DFT results

Compound & Space group & Method & Result \\
\hline
Mo$_2$WS$_6$ & Cm & DFT (LDA) & unit cell volume (Z = 2) 303.4 Å³ \\
freieslebenite (AgPbSbS$_3$) & - & DFT (r2SCAN) & cell volume V 593.5 Å³; number of atoms in the cell 24 \\
ZrTiGe$_2$ & P2/m & r2SCAN+SOC & unit cell volume (4 atoms) 70.59 Å³; volume per atom 17.65 Å³ \\
Ba$_2$SrGa & Cmcm & r2SCAN+rVV10 & unit cell volume 736.2 Å³; number of formula units Z 4 \\
RuCoAl & I4mm & DFT-PBEsol & cell volume (Z = 2) 74.14 Å³ \\
CoTiTe & F-43m & DFT (r2SCAN) & cell volume V (Z = 4) 203.5 Å³; volume per atom 16.96 Å³ \\
Sc$_3$PdPt$_2$In$_3$ & P-62m & DFT (r2SCAN) & cell volume V (Z = 1) 173.4 Å³ \\
Y2ZnIn2 & Amm2 & DFT (r2SCAN) & conventional cell volume 240.6 Å³; number of atoms in the cell 10 \\